Experiments find that ZnF2 (tetragonal, P42/mnm, Z = 2) has a cell volume of 69 Å³.